Simulation summary

r²SCAN+U gives NiSr₂SbO₆ in C2/m a magnetization of 0.095 T and a spin polarization of the density of states at the Fermi level of 99 %. r2SCAN gives NpNaCs₂F₆ in Fm-3m a magnetization of 0.24 T. r²SCAN+rVV10 predicts that NpKGeBr₆ in P-31c has a magnetization of 0.15 T. r2SCAN gives Rh₆RuV₃ in P2₁/m a magnetization of 0.13 T and a spin polarization of the density of states at the Fermi level of 13 %. r2SCAN gives La2Fe2Co15 in R-3m a magnetization of 1.41 T and a spin polarization of the density of states at the Fermi level of -58 %. r²SCAN+U predicts that Mn₁₅NiO₃₂ in R-3m has a magnetization of 1.00 T. r²SCAN+rVV10 predicts that C18H28CoN6O12 in P-1 has a magnetization of 0.061 T. r2SCAN gives Ga₂Co₁₅Ce₂ in R-3m a magnetization of 1.04 T and a spin polarization of the density of states at the Fermi level of -55 %. r2SCAN gives YFe2Co in R-3m a magnetization of 1.12 T and a spin polarization of the density of states at the Fermi level of -18 %. r²SCAN+U gives Cs2PuF6 in P-3m1 a magnetization of 0.25 T. r²SCAN+rVV10 predicts that PuLiK₂Br₆ in P2₁/c has a magnetization of 0.19 T. r²SCAN+rVV10 predicts that PuTe in Pm-3m has a magnetization of 1.27 T and a spin polarization of the density of states at the Fermi level of 100 %. r2SCAN predicts that CoFeGe₄ in Cmmm has a magnetization of 0.12 T and a spin polarization of the density of states at the Fermi level of 98 %. r2SCAN gives AmLi₂N₂ in P-3m1 a magnetization of 1.01 T and a spin polarization of the density of states at the Fermi level of 100 %. r²SCAN+rVV10 predicts that C₇H₁₇EuO₁₁ in P-1 has a magnetization of 0.23 T. r2SCAN predicts that PuInOS₂ in P4/nmm has a magnetization of 0.55 T and a spin polarization of the density of states at the Fermi level of 70 %.